[HISS] TaZr2Se5Te in P1, no. 1: density of states within about 0.4 eV of the Fermi level = 0.246 states/eV per atom
[r2SCAN meta-GGA] calcium silver zinc germanide Ca2AgZn4Ge3 in P-4m2, no. 115: states at the Fermi level per eV per atom of its element (Ca 3d) = 0.27, states at the Fermi level per eV per atom of its element (Ag 4d) = 0.044, states at the Fermi level per eV per atom of its element (Zn 3d) = 0.011, states at the Fermi level per eV per atom of its element (Ge 4s) = 0.019, states at the Fermi level per eV per atom of its element (Ge 4p) = 0.34
[r2SCAN meta-GGA] Nb-Pd-Au compound NbPd4Au3 in I4/mmm, no. 139: states at the Fermi level per eV per atom of its element (Nb 4d) = 1.02, states at the Fermi level per eV per atom of its element (Pd 4d) = 0.25, states at the Fermi level per eV per atom of its element (Au 5d) = 0.15
[r2SCAN+rVV10 with HSE06 band edges] cesium potassium zirconium sulfide CsKZrS3 in C2/c, no. 15, vacancy on the Zr sublattice, in the growth limit that most favours this defect (remark: further charges may be stable): formation energy with Fermi level in mid gap = 1.53 eV
[r2SCAN+U+rVV10] rubidium manganese tin chloride Rb3Mn2SnCl9 in P-3m1, no. 164: magnetic moment = 0.0 μB/atom
[r2SCAN with HSE06 band edges] double perovskite barium indium niobate, K atom occupying a Ba lattice site: unpaired electrons (charge +1) = 0.00, unpaired electrons (charge 0) = 1, unpaired electrons (charge -1) = 0.00
[GGA-PBEsol] Ti-Mn-Ga compound TiMn2Ga in Fm-3m, no. 225, (001)-plane biaxial strain: -1.2%: lowest optical phonon at the zone centre (negative if imaginary) = 213.4 cm⁻¹
[r2SCAN meta-GGA] Ti-Ni-Al compound Ti4NiAl11 in P4mm, no. 99: magnetic moment = 0.0 μB/atom
[r2SCAN meta-GGA] dysprosium rhenium carbide Dy12Re5C15 in P-62m, no. 189: resistivity times mean free path along worst axis = 54.3 ×10⁻¹⁶ Ω m²
[r2SCAN+U shifted to the HSE06 gap] lithium uranium bromide LiUBr5 in C2/c, no. 15: refractive index at long wavelengths = 1.78, electronic permittivity = 3.16, refractive index at 589 nm = 1.82, birefringence at long wavelengths = 0.045, birefringence at 589 nm = 0.053, Abbe number = 22
[r2SCAN, corrected for spin-orbit coupling] Cs2CdSn3Se8 in P212121: formation energy = -0.8 eV/atom
[r2SCAN shifted to the HSE06 gap] potassium yttrium titanium sulfide K3Y2TiS6 in C2/m, no. 12: refractive index at long wavelengths = 2.12, electronic permittivity = 4.51, refractive index at 589 nm = 2.22, birefringence at long wavelengths = 0.135, birefringence at 589 nm = 0.183, onset of direct absorption at 1 per μm = 2.40 eV
[a hydrogen-like model (on r2SCAN+rVV10's band mass)] Bi4As2Se3 in P-3m1, no. 164, interstitial H atom (remark: a hydrogen-like estimate): defect's donor level by HSE06, below the conduction-band bottom = 0.00 eV, defect's deepest level by HSE06, from the nearer band edge = 0.00 eV
[r2SCAN meta-GGA] Sr-Fe-Al compound SrFe2Al3 in Cmcm, no. 63: resistivity times mean free path along worst axis = 74.7 ×10⁻¹⁶ Ω m²
[r2SCAN+rVV10] LiHgPO4 in P-421m, at 600 K: frequency below which heat is carried in 100 nm grains (50%) = 58 cm-1, frequency below which heat is carried in 100 nm grains (90%) = 337 cm-1
[SCAN+rVV10] Ti-In-Sn compound Ti12InSn3 in Pmmm, no. 47, neutral vacancy on the Ti sublattice (site 3 of 5), supercell of 32 atoms: density of states within about 0.4 eV of the Fermi level = 1.384 states/eV per atom
[GGA-PBEsol] MgBeAsH in P3m1, on the lattice of MgBePH: lowest optical phonon at the zone centre (negative if imaginary) = 172.7 cm⁻¹
[r2SCAN+rVV10] rubidium thallium plutonium iodide RbTl2PuI6 in R3, no. 146: distance to the next valence band of its spin = 0.06 eV, distance to the valence top of the other spin = 0.45 eV
[r2SCAN meta-GGA] Ti-Mn-Co compound TiMnCo4 in F-43m, no. 216: shear modulus = 53.9 GPa, Young's modulus = 147 GPa, Poisson ratio = 0.36, density = 7.65 g/cm³, hydrostatic bulk modulus = 174 GPa, universal anisotropy index = 1.4
[r2SCAN meta-GGA] Ni-Ir-Zn-Sn compound NiIrZnSn in F-43m, no. 216: electrons per atom (filled shells, Ni 3d) = 9.0, band centre from the Fermi level (filled shells, Ni 3d) = -1.88 eV, electrons per atom (filled shells, Ir 5d) = 8.4, band centre from the Fermi level (filled shells, Ir 5d) = -3.11 eV, electrons per atom (filled shells, Zn 3d) = 10, band centre from the Fermi level (filled shells, Zn 3d) = -7.76 eV
[r2SCAN meta-GGA] scandium cobalt silicide ScCoSi2 in Immm, no. 71: nearest neighbours (Co–Si) = 2.22 Å, nearest neighbours (Sc–Si) = 2.72 Å, nearest neighbours (Sc–Co) = 2.89 Å
[OFR2] molybdenum iron silicide Mo2Fe3Si in P6_3/mmc, no. 194: volume = 12 Å³/atom
[r2SCAN+rVV10] calcium lanthanum telluride CaLa2Te3 in Immm, no. 71: states at the Fermi level = 0.50 per eV per atom
[HSE06 hybrid DFT] aluminum chromium fluoride Al2CrF9 in P-3m1, no. 164: calculated band gap = 5.8 eV
[r2SCAN with HSE06 band edges] antifluorite beryllium carbide, Cu atom occupying a Be lattice site, in the growth limit that most favours this defect: formation energy with Fermi level in mid gap = 2.32 eV
[r2SCAN meta-GGA] ordered ZnSe0.25S0.75 in P-43m, no. 215: mean static permittivity = 8.8, mean polar phonon = 40 meV, mean phonon = 25 meV
[r2SCAN meta-GGA] strontium rhodium niobium oxide Sr8Rh3NbO16 in I-42m, no. 121: spin polarisation of current = -99 %
[r2SCAN meta-GGA] Zr-Ti-Co compound Zr5TiCo6 in C2/m, no. 12: elastic constant (C11) = 217 GPa, elastic constant (C12) = 112 GPa, elastic constant (C13) = 89.2 GPa, elastic constant (C22) = 190 GPa, elastic constant (C23) = 94.9 GPa, elastic constant (C33) = 223 GPa
[r2SCAN meta-GGA] Ce-Co-Ga compound Ce2Co15Ga2 in R-3m, no. 166: electrons per atom (filled shells, Ce 5d) = 2.8, band centre from the Fermi level (filled shells, Ce 5d) = -2.82 eV, electrons per atom (filled shells, Ce 4f) = 1.1, band centre from the Fermi level (filled shells, Ce 4f) = -0.87 eV, electrons per atom (filled shells, Co 3d) = 7.7, band centre from the Fermi level (filled shells, Co 3d) = -2.65 eV
[r2SCAN meta-GGA] Sr-Mg-Au compound SrMgAu in P-62m, no. 189: elastic constant (C11) = 56.7 GPa, elastic constant (C12) = 32.7 GPa, elastic constant (C13) = 38.3 GPa, elastic constant (C33) = 65.4 GPa, elastic constant (C44) = 22.4 GPa
[r2SCAN+rVV10 with HSE06 band edges] antimony trisulfide in C2/m, no. 12, interstitial Sb, in the growth limit that most favours this defect (remark: further charges may be stable): formation energy with Fermi level in mid gap = 0.37 eV
[GW (G0W0 from HSE06)] alpha-antimony telluride, +1.2% shear deformation between [11-20] and [1-100]: calculated smallest direct gap = 0.368 eV